1. YNb4N6 (Cmcm): DFT-r2SCAN energy above hull 36 meV/atom, cohesive energy 6.70 eV/atom, states at Fermi level 0.20 per eV per atom, unenhanced Sommerfeld coefficient 5.2 mJ/(mol K²), density 7.24 g/cm³
2. Sr2Pd6ZnSi (C2/m): DFT-r2SCAN energy above hull 95 meV/atom, cohesive energy 4.05 eV/atom, states at Fermi level 0.32 per eV per atom, unenhanced Sommerfeld coefficient 7.6 mJ/(mol K²), density 7.43 g/cm³